When VMoNi4 (C2/m) is calculated with DFT (r2SCAN), the reflectivity for light of wavelength 450 nm is 66 %, the reflectivity for light of wavelength 550 nm is 63 %, the reflectivity for light of wavelength 633 nm is 60 % and the reflectivity for light of wavelength 650 nm is 60 %.

When Ba2AlNbO6 (Fm-3m) is calculated with DFT (r2SCAN), the convex hull distance ΔE_hull is 10 meV/atom, the atomization energy per atom is 6.34 eV atom⁻¹ and the density ρ is 6.42 g/cm3.